Computed values

DFT-r2SCAN predicts that ZnMgO₂ (#33) has an electronic contribution to the dielectric constant of 3.38, a frequency of the softest optical mode at the Brillouin-zone center of 108 cm-1 and a frequency of the highest optical mode at the Γ point (LO–TO splitting included) of 671 cm-1.

PBEsol with the coupling to phonons predicts that Cu₄ZrYSi₄ (#123) has a linear specific heat coefficient of 6.45 mJ/(mol K²).

DFT-PBEsol gives NbW₂ (#164) (using the W₂Mo cell parameters) a resistivity ρ at 300 K of 3.2 μΩ-cm.

HSE06, with the vacuum from r²SCAN gives an AlInF₆(011̄2) slab (#148) (against: InP) a surface ionization energy (HSE06) of 12.48 eV and a surface electron affinity (EA) from the HSE06 hybrid functional of 4.74 eV.

r²SCAN+rVV10 gives CaF2-type platinum dialuminide a net magnetization of 0.00 μB per atom.

DFT-PBE predicts that SnCaBa (#62) has a ρ of 4.26 g cm⁻³, a decomposition energy ΔEd (compound minus competing phases) of -49 meV atom⁻¹ and a crystal binding energy relative to isolated atoms of 3.01 eV/atom.

r²SCAN+rVV10 predicts that marcasite-type NiSe2 (Pnnm) has a ρ of 6.53 g cm⁻³, a decomposition energy ΔEd (compound minus competing phases) of 8 meV atom⁻¹ and a crystal binding energy relative to isolated atoms of 3.78 eV/atom. Experiment gives it a density of 6.72 g/cm³ (kullerudite, calculated from cell, X-ray).

DFT-r2SCAN predicts that HfC2 (P6/mmm) has an E_f of 0.73 eV/atom.

DFT-r2SCAN predicts that a neutral Co vacancy (Vac_Co) in LiMgPdSn-type AlCoFeV (periodic cell with 32 atoms) (remark: doubtful) has a DOS near EF (about ±0.4 eV) of 0.470 states/eV per atom, a degree of spin polarisation around EF of 47.06 %, a M_tot per cell of 4.99 μ_B and a maximum site-projected spin moment of 1.515 μ_B.

DFT-HSE06 gives Cs2AgBiBr6 (Fm-3m) a calculated bandgap of 2.07 eV. As measured, it has a band gap of 2.19 eV (elpasolite (double perovskite), powder, indirect).

DFT-r2SCAN gives LaMg3 (Fm-3m) an E_f of -0.15 eV/atom. Experiment gives it a formation enthalpy of -0.139 eV/atom.

DFT-r2SCAN gives GaCuMn (#63) a ρ of 7.48 g cm⁻³, a decomposition energy ΔEd (compound minus competing phases) of 30 meV atom⁻¹, a crystal binding energy relative to isolated atoms of 3.48 eV/atom and an electronic DOS g(EF) of 0.22 per eV per atom.